Simulation summary

* Sn<sub>3</sub>Cd<sub>3</sub>Th<sub>2</sub> (No. 47): DFT-r2SCAN D(E<sub>F</sub>) with spin-orbit interaction 0.56 per eV per atom
* AgAu<sub>2</sub>SrGe (No. 44), (010) surface, 9.0 Å thick: DFT-r2SCAN density of states within about 0.2 eV of the Fermi energy 0.390 states/eV per atom
* PtCuZn2 (Pmmn): DFT-r2SCAN (remark: metallic, and in good metals electrons carry most of the heat) B/G 3.77, longitudinal wave speed c<sub>L</sub> 4.23 km s⁻¹, v<sub>t</sub> 1.87 km s⁻¹, mean acoustic wave velocity 2.11 km s⁻¹, Debye temp. 265 K, minimum lattice thermal conductivity 0.79 W/m-K
* TiZrCa<sub>2</sub>Ge<sub>2</sub>O<sub>10</sub> (No. 2): DFT-r2SCAN BTE-calculated LTC along the a axis at 300 K using r2SCAN 3.10 W/m-K, lattice thermal conductivity along the b axis at 300 K (BTE, r2SCAN) 3.63 W/m-K, c-axis phonon thermal conductivity κ<sub>ph</sub> at T = 300 K (Boltzmann transport equation, r²SCAN meta-GGA) 2.98 W/m-K, r2SCAN BTE mean free path Λ<sub>50</sub> at 50% thermal conductivity accumulation at 300 K 12.7 nm, isotopically pure average lattice thermal conductivity at 300 K (r2SCAN, BTE) 3.28 W/m-K, four-phonon (4ph) share of scattering among the phonons responsible for heat transport at 300 K from the Peierls–Boltzmann equation in r2SCAN 11.4 %
* LiGeSe<sub>2</sub> (No. 2): DFT-r2SCAN weighted surface energy γ̄ (Wulff shape) 0.22 J m-2, percentage of total facet area from the dominant form in the equilibrium morphology 40 %, flatness of the equilibrium crystal habit 1.45, Wulff shape elongation 1.76, sphericity of the equilibrium crystal shape 0.79, energy of formation of a 5 nm nanocrystal -0.691 eV per atom
* IrNbSe<sub>4</sub> (No. 31): r2SCAN+SOC energy separation of the spin-split valence bands 38 meV, coefficient α of the SOC-induced valence-band spin splitting 0.38 eV Å, conduction-band spin splitting 26 meV, conduction-band spin-splitting coefficient α 0.31 eV Å
* C<sub>11</sub>H<sub>11</sub>ClN<sub>2</sub>O<sub>6</sub>S (No. 2): r2SCAN+rVV10 EFG tensor eigenvalue V<sub>zz</sub> for S 7.41 ×10²¹ V/m², electric field gradient asymmetry η at the sulfur nucleus 0.20, magnitude of C<sub>Q</sub>(S) 12.4 MHz, max. NQR freq. (S) 6.26 MHz, EFG tensor eigenvalue V<sub>zz</sub> for Cl 0.94 ×10²¹ V/m², electric field gradient asymmetry η at the chlorine nucleus 0.08
* Au<sub>6</sub>Sr<sub>2</sub>GeSi (No. 59): DFT-r2SCAN average atomic basin volume of strontium from Bader analysis 19.3 Å³, average atomic basin volume of gold from Bader analysis 26.5 Å³, average atomic basin volume of germanium from Bader analysis 16.0 Å³, average atomic basin volume of silicon from Bader analysis 11.3 Å³
* Al<sub>2</sub>Pd<sub>3</sub>La (No. 63): DFT-r2SCAN intensity reflection coefficient at 450 nm 48 %, intensity reflection coefficient at 550 nm 55 %, intensity reflection coefficient at 633 nm 62 %, intensity reflection coefficient at 650 nm 62 %
* Al<sub>4</sub>CuCo<sub>2</sub> (No. 12): PBEsol+DMFT largest paramagnetic-state d-shell local moment at long times 0.332 μB, largest instantaneous d-electron local moment 1.392 μB, quasiparticle mass renormalisation 1.498
* CaPt3AuB (P6/mmm): DFT-r2SCAN (remark: metallic, and in good metals electrons carry most of the heat) B/G 2.73, longitudinal wave speed c<sub>L</sub> 4.17 km s⁻¹, v<sub>t</sub> 2.07 km s⁻¹, mean acoustic wave velocity 2.32 km s⁻¹, Debye temp. 271 K, minimum lattice thermal conductivity 0.71 W/m-K
* a-Al<sub>2</sub>O<sub>3</sub>-SrO-ZrO<sub>2</sub> (23.8 mol% SrO and 17.5 mol% ZrO<sub>2</sub>, balance Al<sub>2</sub>O<sub>3</sub>): r2SCAN+rVV10 (remark: a learned potential made the glass) electronic contribution to the dielectric constant 2.97, total static dielectric constant 9.72
* RuPSe (P21/c), electrons: r2SCAN+SOC (remark: The undoped crystal's own electrons and holes change the coefficient by 10 μV/K or more up to 10¹⁹ per cm³ at 600 K and up to 10²⁰ at 900 K, and the second set's often at heavier doping and lower temperature too. Those values, of which some even have their sign reversed, hang on the gap, and on giving electrons and holes the same relaxation time. r2SCAN usually makes a gap too narrow. HSE06 gives these bands a gap of 0.81 eV) thermopower at 600 K for a doping level of 1e+18 cm⁻³ 66 μV/K, thermopower at 600 K for a doping level of 1e+19 cm⁻³ -251 μV/K, thermopower at 600 K for a doping level of 1e+20 cm⁻³ -263 μV/K, thermopower at 600 K for a doping level of 1e+21 cm⁻³ -114 μV/K
* SnGa<sub>2</sub>Sc<sub>2</sub>O<sub>8</sub> (No. 12): evGW0@r2SCAN calculated smallest valence-to-conduction band gap at the same k-point 5.517 eV
* AgGeTeO6 (C2): DFT-r2SCAN maximum atomic magnetic moment μ<sub>max</sub> 0.47 μB, volume magnetization μ<sub>0M</sub> 0.00 T, energy of the lowest non-ferromagnetic order relative to the ferromagnetic state -45 meV per magnetic atom
* Ga<sub>2</sub>Sr<sub>2</sub>BaSi<sub>2</sub> (No. 71): DFT-r2SCAN lightness in the CIE L*a*b* color space 71, CIE a* -2, color parameter b* 0.00, colour coordinate C* (CIELAB) 2